Calculated properties

Formula	Space group	System	Method	Result
CrPt$_2$Ag	No. 123	-	DFT-PBEsol	density of states within about 0.4 eV of the Fermi level 0.640 states/eV per atom; shear modulus (Hill average) 91.83 GPa; Young's modulus (Hill average) 239.6 GPa; largest spin moment on one atom 2.029 μB; Poisson's ratio (Hill average) 0.305; longitudinal speed of sound in a polycrystal 4.569 km/s
LaPdNi$_3$B	No. 191	-	hybrid DFT (HSE06)	density of states within about 0.4 eV of the Fermi level 0.334 states/eV per atom
SrMgInAl$_2$	No. 44	neutral Mg on the Al site (8-fold site), 25-atom host supercell	DFT (r2SCAN)	density of states within about 0.4 eV of the Fermi level 0.281 states/eV per atom
La$_2$Pd$_4$GaAs$_3$	No. 115	neutral B interstitial, 30-atom host supercell	MS-PBEl	density of states within about 0.4 eV of the Fermi level 0.408 states/eV per atom
NiPt2Cu2Ga	P2/m	-	DFT (LDA)	density of states within about 0.4 eV of the Fermi level 0.537 states/eV per atom
Ta2Re2Se5Te3	P3m1	-	GAM	density of states within about 0.4 eV of the Fermi level 0.710 states/eV per atom; spin polarisation near the Fermi level 12.52 %; largest spin moment on one atom 0.572 μB
Pb$_4$GeCSn$_2$	No. 160	-	BEEF-vdW	density of states within about 0.4 eV of the Fermi level 0.420 states/eV per atom
Hf$_4$TiC$_5$	No. 87	Sc on the Ti site, 1/4 substitution	DFT (LDA)	density of states within about 0.4 eV of the Fermi level 0.167 states/eV per atom
Mn2SnNi9	P-3m1	-	WC	density of states within about 0.4 eV of the Fermi level 1.019 states/eV per atom; spin polarisation near the Fermi level -3.32 %; largest spin moment on one atom 3.343 μB
ZrRuIr$_2$	No. 123	-	DFT (r2SCAN)	density of states within about 0.4 eV of the Fermi level 0.919 states/eV per atom
MnAu7	I4/mmm	neutral Mn vacancy, 32-atom cell	HSEsol	density of states within about 0.4 eV of the Fermi level 0.256 states/eV per atom; spin polarisation near the Fermi level -3.13 %; net spin moment of the cell 4.83 μB; largest spin moment on one atom 4.619 μB
CaLa$_2$CoBi	No. 10	Sr on the La site, 1/12 substitution	DFT (r2SCAN)	density of states within about 0.4 eV of the Fermi level 0.544 states/eV per atom
Ti$_4$Fe$_3$Ni	No. 47	Zr on the Ti site (next to 8 Fe), 1/16 substitution	DFT-PBEsol	density of states within about 0.4 eV of the Fermi level 0.816 states/eV per atom
SrZn3	Pmmn	Mg substituting for Zn (site 1 of 2), 4.17% Mg	DFT-PBEsol	density of states within about 0.4 eV of the Fermi level 0.500 states/eV per atom
Hf5ZrC3N3	Amm2	S substituting for N (next to 5 Hf and 1 Zr), 8.33% S	DFT (r2SCAN)	density of states within about 0.4 eV of the Fermi level 0.211 states/eV per atom
A15 Cr$_3$Ge	-	Pd on the Ge site, doped with 12.5% palladium	WC	density of states within about 0.4 eV of the Fermi level 0.770 states/eV per atom